Simulation summary

At the r2SCAN meta-GGA level, tetragonal ScDySb [P4/nmm] shows a cell volume (Z = 2) of 153.1 Å³.
At the r2SCAN meta-GGA level, TlCl3 [R-3c] shows a unit cell volume (hexagonal axes, Z = 6) of 637.7 Å³.
According to PET-OMat-S (machine-learned potential), 1T-palladium diselenide has a volume of the conventional unit cell (Z = 1) of 62.21 Å³.
According to DFT (PBEsol), NiAg3Cu4 [P2/m] has a unit cell volume (Z = 1) of 106.0 Å³ and a volume per atom of 13.25 Å³.
At the r2SCAN meta-GGA level, hexagonal ZnHf$_3$C$_2$ [P6$_3$/mmc] shows a unit cell volume of 181.0 Å³ and a number of atoms in the cell of 12.
At the r2SCAN meta-GGA level, tetragonal Au$_3$Pt [I4/mmm] shows a unit cell volume (Z = 4) of 270.5 Å³.
According to PET-OMat-S (machine-learned potential), rhombohedral Ni$_3$Mg$_2$P [R$\bar{3}$m] has a unit cell volume (hexagonal axes) of 232.0 Å³ and a number of formula units Z of 3.
According to PET-OMAD-S (machine-learned potential), orthorhombic InScYN$_3$ [Cmmm] has a volume of the conventional unit cell (24 atoms) of 306.6 Å³.
At the r2SCAN meta-GGA level, tetragonal FeMgGe [P4/nmm] shows a volume of the conventional unit cell (Z = 2) of 96.12 Å³ and a volume per atom of 16.02 Å³.
At the r2SCAN+rVV10 level, orthorhombic Ni$_2$SrGe$_2$ [Fmmm] shows a conventional cell volume of 351.0 Å³, a number of atoms in the cell of 20 and a volume per atom of 17.55 Å³.
At the DFT (PBE) level, rhombohedral SnAgAuPd [R$\bar{3}$m] shows a cell volume V (hexagonal axes) of 442.4 Å³, a number of atoms in the cell of 24 and a volume per atom of 18.43 Å³.
At the r2SCAN meta-GGA level, Mn2NiZn9 [P-1] shows a unit cell volume (12 atoms) of 163.4 Å³ and a volume per atom of 13.62 Å³.
According to r2SCAN+rVV10, Na2Sn3GeAs4 [R3m] has a unit cell volume (hexagonal axes) of 735.3 Å³ and a number of atoms in the cell of 30.
At the DFT-LDA level, Cd2GeSiAs4 [I-4] shows a volume of the unit cell of 380.2 Å³, a number of atoms in the cell of 16 and a volume per atom of 23.76 Å³.
At the DFT (PBEsol) level, rhombohedral Al$_3$PtW$_2$ [R$\bar{3}$m] shows a conventional cell volume (hexagonal axes, Z = 3) of 261.4 Å³.
According to HSEsol, cubic GaMg$_3$ [Pm$\bar{3}$m] has a unit cell volume of 80.31 Å³ and a number of formula units Z of 1.